First-principles data

DFT (r2SCAN) run on WIr3 on 3C-SiC(001) finished: interface energy per unit area = 1.65 J/m2
r2SCAN with HSE06 band edges run on Li2(OH)I (Pnma), O vacancy (remark: further charges may be stable) finished: (0/2+) transition level above the valence band = 1.25 eV, (0/2+) transition level below the conduction band = 4.20 eV
r2SCAN with HSE06's shift run on a-In₀.₁₂Ge₀.₃₇Te₀.₅₁ (remark: a learned potential made the glass; this method failed a lab check: Tauc gap, between like materials) finished: theoretical Tauc band gap = 0.284 eV
DFT (r2SCAN) run on SrRuPdGe₂ (I4̄m2, no. 119) finished: formation energy from the elements = -0.65 eV per atom
DD-RSH-CAM run on Rb₄ThMo₄O₁₆ (C2/c, no. 15), V(O) center, 8f site at (0.18, 0.29, 0.08) (remark: further charges may be stable) finished: (1+/2+) double donor level above the valence band = 4.22 eV, (1+/2+) double donor level below the conduction band = 3.03 eV
DD-RSH-CAM run on Sr3(BO3)P (P63/mmc), O vacancy finished: (1+/2+) double donor level above the valence band = 1.06 eV, (1+/2+) double donor level below the conduction band = 2.51 eV, (0/1+) donor level above the valence band = 1.57 eV, (0/1+) donor level below the conduction band = 2.00 eV
r2SCAN+U run on Co₃FeO₈ (Cc, no. 9) finished: vibrational free energy F_vib at T = 50 K = 79 meV/atom, vibrational free energy F_vib at T = 100 K = 78 meV/atom, vibrational free energy F_vib at T = 200 K = 73 meV/atom, vibrational free energy F_vib at T = 298 K = 62 meV/atom, vibrational free energy F_vib at T = 600 K = -6 meV/atom, vibrational free energy F_vib at T = 1000 K = -150 meV/atom
r2SCAN + SOC run on Ag₂HgSnTeSe₃ (Cm, no. 8), holes (remark: The undoped crystal's own electrons and holes change the coefficient by 10 μV/K or more up to 10¹⁹ per cm³ at 300 K, up to 10²⁰ at 600 K and up to 10²⁰ at 900 K, and the second set's often at heavier doping and lower temperature too. Those values, of which some even have their sign reversed, hang on the gap, and on giving electrons and holes the same relaxation time. r2SCAN can close a real gap. HSE06 gives these bands a gap of 0.23 eV) finished: (PF/τ)_max (300 K) = 9.3 ×10¹⁰ W/(m K² s), (PF/τ)_max (600 K) = 28 ×10¹⁰ W/(m K² s), (PF/τ)_max (900 K) = 45 ×10¹⁰ W/(m K² s)
DFT (r2SCAN) run on Y₂CoZn (P4/mmm, no. 123) finished: R(450 nm) = 41 %, R(550 nm) = 42 %, R(633 nm) = 46 %, R(650 nm) = 45 %
DFT (r2SCAN) run on ScPdGa (P6̄m2, no. 187) finished: formation energy from the elements = -0.86 eV per atom
PBEsol, with the gap widened to HSE06's run on calcite-type GaBO3 (R-3c), carriers: electrons finished: optical dielectric constant ε_∞ with the gap opened to match HSE06 = 3.4, static relative permittivity ε_r with the bandgap opened to match HSE06 = 10.3
DFT (LDA) run on InGeTe₂ (R3̄m, no. 166), under uniaxial strain of +1% in the [11̄00] direction finished: minimum optical phonon frequency ω_min at the Γ point (imaginary modes negative) = 54.43 cm^-1
hybrid DFT (HSE06) run on Mg₂Mo₃O₈ (P6₃mc, no. 186) (remark: without LO-TO splitting) finished: ω_max(Γ) = 875 cm^-1
r2SCAN+SOC run on MoPt₂Si₃ (Pmc2₁, no. 26), neutral V(Pt) center (10-fold site), 24-site supercell, all Δμ = 0 relative to the elemental phases finished: formation energy = 2.40 eV
r2SCAN+rVV10 run on TiV₂Se₃ (P6₃/mmc, no. 194) finished: density ρ = 5.82 g/cc, E_compound − E_competing phases = 37 meV/atom, E_coh per atom = 4.93 eV per atom
r2SCAN+U+rVV10 run on V(BF₄)₂ (C2/m, no. 12) finished: band gap pressure coefficient = -20.3 meV/GPa, theoretical volumetric deformation potential of the energy gap = 0.31 eV, theoretical slope of the minimum direct gap vs. ln(V/V_0) = 0.24 eV, d(log moment)/d(log volume) = 0.01, modulus of hydrostatic compression = 15.5 GPa
r2SCAN + SOC run on BaPdAs₂ (Cmcm, no. 63), electrons (remark: The undoped crystal's own electrons and holes change the coefficient by 10 μV/K or more up to 10²¹ per cm³ at 300 K, up to 10²¹ at 600 K and up to 10²¹ at 900 K, and the second set's often at heavier doping and lower temperature too. Those values, of which some even have their sign reversed, hang on the overlap, and on giving electrons and holes the same relaxation time. r2SCAN can close a real gap) finished: (PF/τ)_max (900 K) = 2.6 ×10¹⁰ W/(m K² s)
r2SCAN+rVV10 run on Ni₂MoSe₅ (P312, no. 149) finished: density ρ = 6.59 g/cc, E_compound − E_competing phases = 79 meV/atom, E_coh per atom = 4.10 eV per atom, density of states at the Fermi level = 0.28 per eV per atom
HISS run on BaSrIn, (110) film, about 14 Å thick, with La for the outermost Ba finished: theoretical VBM–CBM gap = 0.00 eV
DFT (r2SCAN) run on α-niobium subcarbide(100) (Pnma, no. 62) finished: γ_surf = 3.30 J/m2
DFT (r2SCAN) run on Sr2AuZnSn2 (P-6m2) finished: R(450 nm) = 44 %, R(550 nm) = 56 %, R(633 nm) = 44 %, R(650 nm) = 47 %
DFT (r2SCAN) run on Mg2Ag6Zn (P42/mnm) finished: ε_1 at 633 nm = -17, imaginary part of the relative permittivity at 633 nm = 3.6
r2SCAN+D4 run on Sr2OBrI (C2/m) finished: minimum optical phonon frequency ω_min at the Γ point (imaginary modes negative) = 35.75 cm^-1, orientationally averaged electronic relative permittivity ε_r,∞ = 3.109, mean long-wavelength refractive index = 1.763
HSE06 with r2SCAN's spin-orbit shift run on ZnPS₃/InSe heterobilayer finished: theoretical bandgap of InSe = 2.39 eV, theoretical bandgap of ZnPS₃ = 3.43 eV
DFT (r2SCAN) run on lanthanum calcium borate (C2, no. 5) finished: refractive index n for polarisation along θ = 49° from z, φ = 180° from x = 1.701, n_b = 1.701, refractive index n for polarisation along θ = 41° from z, φ = 0° from x = 1.759
revTPSS run on LaYIr₂B₂N₂ (P4mm, no. 99) finished: near-Fermi-level density of states (DOS, window half-width ≈ 0.2 eV) = 0.227 states/eV per atom
derived from r2SCAN and from the RPA on formation and cohesion (on r2SCAN's orbitals) run on Rb₂LiPS₄ (Fddd, no. 70) finished: formation energy difference (RPA − DFT) = -0.004 eV per atom
DFT (r2SCAN) run on θ-Ni2Si (P63/mmc), (11-20) surface, no spin finished: γ_surf = 1.83 J/m2
r2SCAN+rVV10 run on Ra₃PoSe₂ (P3̄m1, no. 164) finished: basal-plane hole effective mass = 1.1 m₀, c-axis hole effective mass = 4.2 m₀
r2SCAN with HSE06's shift run on amorphous Sb51Se49 (remark: a learned potential made the glass) finished: refractive index (1550 nm) = 4.108
DFT (r2SCAN) run on LuNi₄P₂(110) (P4₂/mnm, no. 136), non-spin-polarized finished: γ_surf = 1.97 J/m2
r2SCAN with HSE06 band edges run on copper zinc silicon selenide (Pmn2₁, no. 31), P(Si) center, in the growth environment that most promotes this defect finished: formation energy (charge +1, Fermi level at VBM) = 1.27 eV, formation energy (charge 0, Fermi level at VBM) = 2.12 eV, formation energy (charge -1, Fermi level at VBM) = 3.35 eV